DFT results

[r2SCAN] ordered Hf₀.₅Ti₀.₅O₂ in I4₁md: average net Bader charge per Hf atom = 2.74 e, average net Bader charge per Ti atom = 2.39 e, average net Bader charge per O atom = -1.28 e
[r2SCAN] La₂Zr₃Zn₂ in R3m: average net Bader charge per La atom = 1.00 e, average net Bader charge per Zr atom = 0.07 e, average net Bader charge per Zn atom = -1.11 e
[r2SCAN+rVV10] C₁₂H₂₅NO₅ in P1: average net Bader charge per C atom = 0.35 e, average net Bader charge per H atom = 0.13 e, average net Bader charge per O atom = -1.25 e, average net Bader charge per N atom = -1.14 e
[r2SCAN] MnPtAuZn in P4mm: average net Bader charge per Mn atom = 0.94 e, average net Bader charge per Pt atom = -0.88 e, average net Bader charge per Au atom = -0.65 e, average net Bader charge per Zn atom = 0.59 e
[r2SCAN] SrCu5 in F-43m: average net Bader charge per Sr atom = 1.26 e, average net Bader charge per Cu atom = -0.25 e
[r2SCAN+rVV10] C₁₃H₁₁N₃OS in P-1: average net Bader charge per C atom = 0.21 e, average net Bader charge per H atom = 0.12 e, average net Bader charge per O atom = -1.14 e, average net Bader charge per N atom = -0.97 e, average net Bader charge per S atom = 0.00 e
[r2SCAN] Sr₂Co₂CP₂ in C2/m: average net Bader charge per Sr atom = 1.39 e, average net Bader charge per Co atom = 0.22 e, average net Bader charge per C atom = -1.07 e, average net Bader charge per P atom = -1.07 e
[r2SCAN] BaCa₂Ga₂ in C2/m: average net Bader charge per Ba atom = 1.11 e, average net Bader charge per Ca atom = 0.96 e, average net Bader charge per Ga atom = -1.52 e
[r2SCAN] U₂RuPt₃Si₄ in P-4m2: average net Bader charge per U atom = 1.69 e, average net Bader charge per Ru atom = -0.76 e, average net Bader charge per Pt atom = -2.01 e, average net Bader charge per Si atom = 0.85 e
[r2SCAN+rVV10] C₇H₁₇NaO₁₀ in P2₁: average net Bader charge per Na atom = 0.90 e, average net Bader charge per H atom = 0.39 e, average net Bader charge per C atom = 0.69 e, average net Bader charge per O atom = -1.23 e
[r2SCAN+U] K₅UBr₈ in I-4: average net Bader charge per K atom = 0.85 e, average net Bader charge per U atom = 2.06 e, average net Bader charge per Br atom = -0.79 e
[r2SCAN] Sc2ZrRu2 in Cmmm: average net Bader charge per Sc atom = 1.18 e, average net Bader charge per Zr atom = 1.54 e, average net Bader charge per Ru atom = -1.95 e